First-principles data

crystal  space group  method  resistivity times mean free path along worst axis [×10⁻¹⁶ Ω m²]
AgIn₂Mg₅Pt₂  P4/mbm, #127  r2SCAN  18.8